Q: What does DFT (r2SCAN) give for monoclinic KO$_3$Cl?
A: The unit cell volume (Z = 2) is 168.7 Å³.

Q: What does SevenNet-0 (machine-learned potential) give for VCo$_5$ (C2/m)?
A: The volume of the conventional unit cell (Z = 2) is 130.1 Å³.

Task: estimate the DFT (r2SCAN) result for BiCrO3 (R3c).
Answer: unit cell volume (hexagonal axes, 30 atoms) 357.3 Å³

Task: estimate the PET-MAD-S 1.6+D3(BJ) (machine-learned potential) result for Rb$_2$TiCl$_4$Br$_2$ (I4/mmm).
Answer: unit cell volume 511.4 Å³ and number of formula units Z 2

Task: estimate the DFT (r2SCAN) result for TiVMo (P3m1).
Answer: unit cell volume 45.45 Å³ and number of atoms in the cell 3

Q: What does rev-vdW-DF2 give for In5Ga3Te2Se4S2 (Pm)?
A: The unit-cell volume is 460.1 Å³ and the number of atoms in the cell is 16.

Task: estimate the SevenNet-0+D3(BJ) (machine-learned potential) result for InSbSTe$_2$ (R3m).
Answer: volume of the conventional unit cell (hexagonal axes) 417.3 Å³ and number of atoms in the cell 15

Q: What does DFT (r2SCAN) give for Al7P2AsSb4 (R3m)?
A: The unit cell volume (hexagonal axes) is 1085 Å³, the number of formula units Z is 3 and the volume per atom is 25.83 Å³.